Calculated properties

Q: What does Boltzmann equation in PET-MAD, on a structure that the potential relaxed and DFT didn't give for orthorhombic MgSiN₂ (temperature: 300, grain: 1000)?
A: The orientationally averaged lattice thermal conductivity κ_lat with grain-boundary scattering (d = 1000 nm, T = 300 K, ML potential, BTE) is 39.69 W/m·K.